Simulation summary

Formula; Symmetry; Method; Hydrostatic piezoelectric coefficient [pC/N]; Largest piezoelectric shear coefficient [pC/N]; Largest coupling of a shear thickness vibration [%]
La(IO3)3; Cc; r²SCAN; 8.65; 17.7; 5.4